First-principles data

Crystal & Space group & Case & Functional & Remark & Result \\
\hline
monoclinic TiY4O4Se4 & C2/m & Se vacancy, 4i site at (0.12, 0, 0.63) & r2SCAN with HSE06 band edges & further charges may be stable; By its imaginary polar vibration the perfect crystal would distort at 0 K, and these numbers are for the undistorted form & (+/2+) defect level above the top of the valence band 1.18 eV; (+/2+) defect level below the bottom of the conduction band 0.01 eV; (0/+) defect level above the top of the valence band 1.19 eV; (0/+) defect level below the bottom of the conduction band 0.00 eV \\
rhombohedral MgSiB2O6 & R-3 & - & r²SCAN & - & ω_max 1457 cm⁻¹; highest LO phonon frequency at Γ 1457 cm⁻¹; phonon band centre 616 cm⁻¹; Debye temperature θ_D from the average phonon frequency 1182 K; largest phonon band gap 251 cm⁻¹; energy of zero-point lattice vibrations 114.6 meV per atom \\
monoclinic ScAuAs2O7 & C2 & - & r2SCAN shifted to the HSE06 gap + spin-orbit coupling & - & static index of refraction (electronic only) 1.93; optical dielectric constant 3.71; optical constant n at 589 nm 1.97; zero-frequency electronic birefringence Δn(0) 0.081; birefringence Δn at 589 nm 0.083; Abbe value 28 \\
rhombohedral InZn3Sc4 & R-3m & - & r²SCAN & - & plasma energy ħω_p 3.44 eV; rms electron group velocity at E_F 3.33 ×10⁵ m/s; bulk resistivity × electron mean free path 15.2 ×10⁻¹⁶ Ω m²; lowest Drude plasma frequency 3.29 eV; ħω_p (max) 3.52 eV; ρλ product along the best axis 14.7 ×10⁻¹⁶ Ω m² \\
monoclinic Pt6Si5 (001)/tetragonal NbBO4 (100) stack & - & - & r2SCAN+rVV10 & this method failed a lab check: work of separation & interfacial work of separation 1.47 J/m2 \\
InP/In0.5625Ga0.4375P on InP(001) & - & - & HSE06 + spin-orbit coupling & - & CBM of In0.5625Ga0.4375P relative to InP 0.158 eV; VBM of InP relative to In0.5625Ga0.4375P -0.183 eV; calculated band gap E_g of InP 1.384 eV; calculated band gap E_g of In0.5625Ga0.4375P 1.360 eV \\
rhombohedral Hg2NaRbBr6(11-20) surface & R-3 & 3.6 Å thick film & HSE06 & doubtful: the cells may differ in a second way, such as a distortion that only some of them made, so their differences needn't come from the stated change & calculated lowest direct bandgap 4.129 eV \\
orthorhombic C4H4N2 & Pna2_1 & - & r2SCAN + spin-orbit coupling & - & SOC-induced valence-band spin splitting 1 meV; energy separation of the spin-split conduction bands 0.00 meV \\
Y3Zn2Ga & P4/mmm & - & r²SCAN & - & average Bader volume of Y 17.5 Å³; average Bader volume of Zn 27.2 Å³; average Bader volume of Ga 29.3 Å³ \\
cubic Bi2AgS4 & Fd-3m & - & r2SCAN+rVV10 & - & ε′(633 nm) 12; absorptive part ε_2 of the complex permittivity for 633 nm light 3.1 \\
rhombohedral InAsS2 & R-3m & - & PBEsol & - & density of electronic states g(E) within roughly 0.2 eV on either side of the Fermi level 0.189 states/eV per atom; Fermi velocity averaged over the Fermi surface 8.011 10⁵ m/s \\
rhombohedral CaNiSe2O8 & R-3 & - & r2SCAN+U & - & avg. Bader charge (Ca) 1.71 e; avg. Bader charge (Ni) 1.44 e; avg. Bader charge (Se) 2.94 e; avg. Bader charge (O) -1.13 e \\
monoclinic Cr4O2SeS & Pm & - & r²SCAN & without LO-TO splitting & highest-frequency Γ mode without LO–TO splitting 541 cm⁻¹ \\
tetragonal Fe5Cr4 & I4/mmm & - & r²SCAN & - & saturation magnetization 1.24 T; spin polarisation P(E_F) 22 % \\
tetragonal Ta2Si (112)/rhombohedral Ga2O3 (0001) interface & - & - & r2SCAN+rVV10 with HSE06 band edges & this method failed a lab check: a barrier's change between two metals on one substrate & Schottky barrier height for electrons 0.40 eV; Schottky barrier height for holes 4.23 eV \\
monoclinic GaCd2CuS4 & Cm & - & r²SCAN & - & elastic constant C46 -2.0 GPa \\
Cs3NaU2Se6 & C2/m & - & r2SCAN+rVV10 & - & net spin moment 0.33 μB/atom \\
a-Al–Sr–La–O (21.6 at.% Al, 16.5 at.% Sr, 5.2 at.% La and 56.7 at.% O) & - & - & r²SCAN & a learned potential made the glass & ε(0) 12.358 \\
orthorhombic Zn2Rh & Cmcm & - & r²SCAN & - & atomic volume 13.4 A^3/atom \\
monoclinic Sc6Te3S2 & C2 & - & HSEsol+SOC & - & atomic volume 22.5 A^3/atom \\
La2Al3Ge & Pmm2 & - & r²SCAN & - & bare intraband plasma frequency ħω_p 3.17 eV; minimum unscreened ħω_p over polarizations 2.78 eV; lowest volume plasmon energy E_p 13.13 eV; quasi-static Q_LSPR (−ε_1/ε_2) at 633 nm 0.06; percentage of solar radiation absorbed by an opaque slab 48 %; visible light transmittance of a 10 nm film 30 % \\
orthorhombic Nb3B4 & Immm & - & r2SCAN+SOC & doubtful: it includes the strain energy of another functional's geometry & formation enthalpy -0.84 eV atom⁻¹ \\
monoclinic ZrCaNa2Si2O7F2 & P2_1/c & La-on-Ca substitution & HSE06 & further charges may be stable & (0/+) defect level above the top of the valence band 6.09 eV; (0/+) defect level below the bottom of the conduction band 0.64 eV \\
Hf2Ga & I4/mcm & (100) surface, ending in Hf over Ga & r²SCAN & - & vacuum work function 3.10 eV \\